* Al₂Cu₂TeSe₃ (space group C2), electrons in the conduction band: r2SCAN with spin–orbit coupling thermopower S with 1e+18 carriers/cm³ at 300 K -267 μV K⁻¹, thermopower S with 1e+19 carriers/cm³ at 300 K -103 μV K⁻¹, thermopower S with 1e+20 carriers/cm³ at 300 K -29 μV K⁻¹
* NH₄FeS₂O₈ (space group R3): HSE calculated VBM–CBM gap 3.74 eV
* GaAuS₂ (space group R-3m): SG4 m_h* (harmonic average over directions) 0.530 m_e, shear modulus (VRH average) 22.80 GPa, isotropic Young's modulus in the Voigt–Reuss–Hill (VRH) scheme 62.52 GPa, c11 100.1 GPa, c12 39.21 GPa
* Pa-3 PdSb2(111) on R-3c FeBO3(0001): r2SCAN+rVV10 shortest film–substrate distance 2.19 angstrom
* Sn₂IrNi (space group P-3m1), 119Sn Mössbauer spectroscopy: r²SCAN Sn isomer shift δ (vs. CaSnO₃ or SnO₂) 1.74 mm/s, quadrupole splitting ΔE_Q of Sn -0.67 mm/s, EFG V_zz (Sn) 8.06 ×10²¹ V/m², electric field gradient asymmetry η at the tin nucleus 0.00
* Ti₄ScSe₈ (space group C2): r²SCAN orbital-resolved DOS at E_F for Sc 3d (eV⁻¹ per Sc atom) 0.040, orbital-resolved DOS at E_F for Ti 3d (eV⁻¹ per Ti atom) 0.20, orbital-resolved DOS at E_F for Se 4p (eV⁻¹ per Se atom) 0.018
* TaOCl3 (space group P63/m): r2SCAN+rVV10 compression modulus 23 GPa
* PtNiCaGe₂ (space group I-4m2): r²SCAN modulus of rigidity 29.8 GPa, modulus of elasticity 81.4 GPa, Poisson coefficient 0.37, density 8.26 g/cm³, bulk modulus under hydrostatic loading 101 GPa, universal elastic anisotropy (A_U) 2.8